{"formula": "Ta2O4ICl", "sg": "C2/m, monoclinic", "xc": "r2SCAN+rVV10", "net magnetic moment [μB per formula unit]": 0.00}